First-principles data

MgCdO₂ in I-42d, No. 122 / r2SCAN meta-GGA / volume of the conventional unit cell 222.3 Å³ / number of formula units Z 4 / volume per atom 13.90 Å³
In₃Se₂ in R-3m, No. 166 / r2SCAN meta-GGA / volume of the unit cell (hexagonal axes) 404.5 Å³ / number of atoms in the cell 15 / volume per atom 26.97 Å³
Ag₂Au₈In₃ in C2/m, No. 12 / r2SCAN meta-GGA / unit cell volume 497.9 Å³ / number of formula units Z 2
LaZnTl in P6₃/mmc, No. 194 / r2SCAN meta-GGA / unit cell volume 157.9 Å³ / number of atoms in the cell 6
TiNbGe in P-62m, No. 189 / r2SCAN meta-GGA / unit cell volume 148.0 Å³ / number of atoms in the cell 9 / volume per atom 16.45 Å³
fcc iron in Fm-3m, No. 225 / revPBE (remark: not the ground state) / unit cell volume (4 atoms) 43.11 Å³
Cu₂GeTeS₂ in Imm2, No. 44 / r2SCAN meta-GGA / unit cell volume 250.7 Å³ / number of atoms in the cell 12 / volume per atom 20.89 Å³
Bi2TeSe in P3m1 / optB88-vdW / unit-cell volume 410.9 Å³ / number of formula units Z 3
SnSiAs2 in I-42d / r2SCAN meta-GGA / unit cell volume 389.4 Å³ / number of atoms in the cell 16
Ru₂PAs in Pmc2₁, No. 26 / SevenNet-l3i5 (machine-learned potential) / cell volume V 119.1 Å³ / number of atoms in the cell 8
In2GaP3 in C2/m / PET-OMat-S (machine-learned potential) / volume of the conventional unit cell (12 atoms) 238.0 Å³ / volume per atom 19.84 Å³
Sn₂GeO₄ in P2₁, No. 4 / r2SCAN+rVV10 / unit cell volume 936.6 Å³ / number of atoms in the cell 70
YLuO3 in R-3 / r2SCAN+SOC / cell volume V (hexagonal axes, Z = 6) 421.5 Å³
ScMn₆Sn₇ in R3m, No. 160 / r2SCAN meta-GGA / conventional cell volume (hexagonal axes, Z = 3) 842.5 Å³
TaCoCuAl in F-43m, No. 216 / r2SCAN meta-GGA / volume of the unit cell (Z = 4) 211.5 Å³
Ba₂YBiO₆ in P4/mmm, No. 123 / MACE-MPA-0+D3(BJ) (machine-learned potential) / unit-cell volume 162.3 Å³ / number of formula units Z 1
Ti₃NbTc₄ in I4/mmm, No. 139 / r2SCAN meta-GGA / unit cell volume (Z = 2) 241.3 Å³
Sc₃RhGa₂ in P4/mmm, No. 123 / r2SCAN meta-GGA / unit cell volume 107.7 Å³ / number of formula units Z 1
Zr₄TiS₅ in C2/m, No. 12 / SevenNet-0 (machine-learned potential) / volume of the unit cell 383.5 Å³ / number of atoms in the cell 20
Sc₄Ta₂W₂Co₁₁ in R-3m, No. 166 / r2SCAN meta-GGA / cell volume V (hexagonal axes, 57 atoms) 783.8 Å³ / volume per atom 13.75 Å³
Sc₂SbAsO₆ in R3m, No. 160 / DFT (PBEsol) / unit cell volume (hexagonal axes, 30 atoms) 433.6 Å³
Th₂Ni₄Cu₄P in Amm2, No. 38 / r2SCAN meta-GGA / conventional cell volume (22 atoms) 326.5 Å³
Li₂TaNbO₆ in R3, No. 146 / r2SCAN meta-GGA / unit-cell volume (hexagonal axes) 334.8 Å³ / number of atoms in the cell 30
CuHfN₂ in P3m1, No. 156 / DFT-LDA / unit cell volume (Z = 1) 44.71 Å³
chalcopyrite copper indium diselenide in I-42d, No. 122 / DFT (PBEsol) / volume of the conventional unit cell 386.1 Å³ / number of atoms in the cell 16 / volume per atom 24.13 Å³
SrLuCo₄Ge₄ in Cmmm, No. 65 / HSE06 hybrid DFT / volume of the conventional unit cell 318.2 Å³ / number of atoms in the cell 20 / volume per atom 15.91 Å³
Ag₂ZrF₆ in Pmn2₁, No. 31 / r2SCAN meta-GGA / unit cell volume 260.1 Å³ / number of formula units Z 2
cobalt phosphoselenide (CoPSe) in Pca2₁, No. 29 / r2SCAN meta-GGA / conventional cell volume 174.4 Å³ / number of atoms in the cell 12 / volume per atom 14.53 Å³
Na₂MnBr₄ in Cmmm, No. 65 / r2SCAN+U+rVV10 / unit-cell volume 388.2 Å³ / number of formula units Z 2
Zn3CdO4 in Pm-3m / MACE-MPA-0 (machine-learned potential) / unit cell volume 89.42 Å³ / number of formula units Z 1
SrBrCl in F-43m / PET-OMAD-S (machine-learned potential) / cell volume (Z = 4) 360.1 Å³
antimony tribromide (SbBr₃) in R3c, No. 161 / r2SCAN meta-GGA / unit cell volume (hexagonal axes, Z = 6) 935.3 Å³